DFT results

crystal  space group  case  functional  lowest zone-centre optic mode frequency (negative when imaginary) [cm⁻¹]
MgSc2Co2  Immm  at 1.5 GPa  PBEsol  129.0